Simulation summary

Within r2SCAN, Ti4AuSnN2 (P-6m2) is found to have a mean Bader basin volume (Ti) of 9.7 Å³, a mean Bader basin volume (Au) of 23.6 Å³, a mean Bader basin volume (Sn) of 24.4 Å³ and a mean Bader basin volume (N) of 11.8 Å³.
Within r2SCAN, CaRh4B (P6/mmm) is found to have a mean Bader basin volume (Ca) of 12.9 Å³, a mean Bader basin volume (Rh) of 17.7 Å³ and a mean Bader basin volume (B) of 6.9 Å³.
Within r2SCAN, DyRhIn (P-62m) is found to have a mean Bader basin volume (Dy) of 16.9 Å³, a mean Bader basin volume (Rh) of 24.4 Å³ and a mean Bader basin volume (In) of 21.5 Å³.
Within r2SCAN, Ca2GaTaO6 (C2/m) is found to have a mean Bader basin volume (Ca) of 11.7 Å³, a mean Bader basin volume (Ga) of 6.7 Å³, a mean Bader basin volume (Ta) of 8.7 Å³ and a mean Bader basin volume (O) of 12.8 Å³.
Within r2SCAN, Ti6MnSn2 (P-62m) is found to have a mean Bader basin volume (Ti) of 13.1 Å³, a mean Bader basin volume (Mn) of 21.9 Å³ and a mean Bader basin volume (Sn) of 29.0 Å³.
sodium strontium orthoborate (P21/c) was studied in r2SCAN, where its mean Bader basin volume (Na) equals 7.5 Å³, its mean Bader basin volume (Sr) equals 16.6 Å³, its mean Bader basin volume (B) equals 1.7 Å³ and its mean Bader basin volume (O) equals 15.7 Å³.
Within r2SCAN, CsOsRhP2 (I-4m2) is found to have a mean Bader basin volume (Cs) of 34.0 Å³, a mean Bader basin volume (Os) of 19.6 Å³, a mean Bader basin volume (Rh) of 17.5 Å³ and a mean Bader basin volume (P) of 21.3 Å³.
PdCuGa (C2/m) was studied in r2SCAN, where its mean Bader basin volume (Pd) equals 16.5 Å³, its mean Bader basin volume (Cu) equals 12.0 Å³ and its mean Bader basin volume (Ga) equals 12.3 Å³.
LaMg11Ni (C2/m) was studied in r2SCAN, where its mean Bader basin volume (La) equals 29.3 Å³, its mean Bader basin volume (Mg) equals 14.9 Å³ and its mean Bader basin volume (Ni) equals 68.9 Å³.
Within r2SCAN, HfNb2C2 (Immm) is found to have a mean Bader basin volume (Hf) of 14.3 Å³, a mean Bader basin volume (Nb) of 15.0 Å³ and a mean Bader basin volume (C) of 12.6 Å³.
Within r2SCAN, Rh3Ga2Al (P4/mmm) is found to have a mean Bader basin volume (Rh) of 17.9 Å³, a mean Bader basin volume (Ga) of 10.8 Å³ and a mean Bader basin volume (Al) of 5.0 Å³.
Within r2SCAN, Nd2Re3B6 (C2/c) is found to have a mean Bader basin volume (Nd) of 16.9 Å³, a mean Bader basin volume (Re) of 16.1 Å³ and a mean Bader basin volume (B) of 9.1 Å³.
Within r2SCAN+rVV10, Ba4SnTe5 (I4/mmm) is found to have a mean Bader basin volume (Ba) of 29.2 Å³, a mean Bader basin volume (Sn) of 30.9 Å³ and a mean Bader basin volume (Te) of 52.8 Å³.
Ga2MoO4(SeO3)2 (Pnma) was studied in r2SCAN, where its mean Bader basin volume (Ga) equals 7.0 Å³, its mean Bader basin volume (Mo) equals 10.0 Å³, its mean Bader basin volume (Se) equals 15.2 Å³ and its mean Bader basin volume (O) equals 14.3 Å³.
Ra2Cu(PO4)2 (C2/m) was studied in r2SCAN+U, where its mean Bader basin volume (Ra) equals 28.8 Å³, its mean Bader basin volume (Cu) equals 13.6 Å³, its mean Bader basin volume (P) equals 2.9 Å³ and its mean Bader basin volume (O) equals 16.4 Å³.
Within r2SCAN+U, KFeTi2O6 (C2/c) is found to have a mean Bader basin volume (K) of 19.4 Å³, a mean Bader basin volume (Fe) of 10.2 Å³, a mean Bader basin volume (Ti) of 7.9 Å³ and a mean Bader basin volume (O) of 17.5 Å³.